Computed values

At the HSE06+SOC level, holes in La3BiO3 (C2/m) shows a Seebeck coefficient at 300 K (doping 1e+18 per cm³) of 474 μV/K, a Seebeck coefficient at 300 K (doping 1e+19 per cm³) of 282 μV/K, a Seebeck coefficient at 300 K (doping 1e+20 per cm³) of 128 μV/K and a Seebeck coefficient at 300 K (doping 1e+21 per cm³) of 35 μV/K.